DFT results

TiTaN₂ in Cm / DFT-r2SCAN / total spin moment: 0.00 μB per formula unit
Y₂TaO₅ in Cm / DFT-r2SCAN / total spin moment: 0.00 μB per formula unit